{"compound": "Bi₂In₄S₉", "space_group": "P2₁/m, monoclinic", "method": "AMSET without the carriers' screening of phonons (r²SCAN's bands fitted to HSE06's, with spin-orbit coupling)", "mobility of electrons at 900 K by AMSET [cm²/(V s)]": 2, "peak power factor with electrons at 900 K by AMSET [μW/(cm K²)]": 2.5, "Seebeck coefficient with 10¹⁹ electrons per cm³ at 900 K by AMSET [μV/K]": -446, "peak figure of merit with electrons at 900 K for an assumed lattice": 0.21, "mobility of electrons at 900 K by AMSET along the second-best axis [cm²/(V s)]": 1, "rate at which polar phonons scatter electrons in the pure crystal at 900 K [per ps]": 570.3}
{"compound": "La₂Mo₃O₁₂", "space_group": "C2/c, monoclinic", "system": "temperature: 900, carriers: electrons, doping: 19", "method": "AMSET, without screening, in r²SCAN+U with spin-orbit coupling", "mobility of electrons at 900 K by AMSET [cm²/(V s)]": 0.0, "Seebeck coefficient with 10¹⁹ electrons per cm³ at 900 K by AMSET [μV/K]": -607, "peak power factor with electrons at 900 K by AMSET [μW/(cm K²)]": 0.5}
{"compound": "CdBe₄Te₅", "space_group": "I4̄m2, tetragonal", "method": "AMSET without the carriers' screening of phonons (r²SCAN's bands fitted to HSE06's, with spin-orbit coupling)", "mobility of electrons at 900 K by AMSET [cm²/(V s)]": 21, "peak power factor with electrons at 900 K by AMSET [μW/(cm K²)]": 24.4, "Seebeck coefficient with 10¹⁹ electrons per cm³ at 900 K by AMSET [μV/K]": -448, "peak figure of merit with electrons at 900 K for an assumed lattice": 1.05, "mobility of electrons at 900 K by AMSET along the second-best axis [cm²/(V s)]": 29, "rate at which polar phonons scatter electrons in the pure crystal at 900 K [per ps]": 125.6}